Q: What does DFT-r2SCAN give for tetragonal CuSb3Zr2 (space group No. 115)?
A: The total spin moment per formula unit is 0.00 μB.

Task: estimate the DFT-PBEsol result for cubic Cl6Fr2Mn (space group No. 225) (remark: other calculations of this phase find no net moment).
Answer: total spin moment per formula unit 3.00 μB

Q: What does DFT-r2SCAN give for monoclinic AmB4Ga3O12 (space group No. 5)?
A: The magnetic moment is 6.0 μB/formula unit.

Q: What does DFT-r2SCAN give for monoclinic Co2GeIn2O8 (space group No. 12)?
A: The magnetic moment per formula unit is 0.00 μB.

Task: estimate the DFT-r2SCAN result for monoclinic Ca3Li5MnN6 (space group No. 11).
Answer: total spin moment 0.00 μB per formula unit

Task: estimate the r²SCAN+D4 result for hexagonal CdGeLi2 (space group No. 194).
Answer: total spin moment 0.00 μB per formula unit

Q: What does DFT-r2SCAN give for tetragonal CuNiSi2U (space group No. 119)?
A: The total magnetic moment is 0.00 μB/formula unit.

Task: estimate the DFT-PBE result for tetragonal Y2WO6 (yttrium oxytungstate) (space group No. 121).
Answer: magnetic moment per formula unit 0.00 μB

Q: What does DFT-r2SCAN give for hexagonal Al3CTa5 (space group No. 193)?
A: The net magnetisation is 0.00 μB per formula unit.

Q: What does DFT-r2SCAN give for orthorhombic FePd2Se2 (space group No. 72)?
A: The net magnetic moment is 0.00 μB per formula unit.

Task: estimate the DFT-r2SCAN result for tetragonal Cu2NiZr (space group No. 123).
Answer: magnetic moment 0.00 μB/formula unit

Q: What does WC give for Mg2Mn2SeTe3 (space group P3m1) (remark: not the ground state)?
A: The magnetic moment is 9.94 μB per formula unit.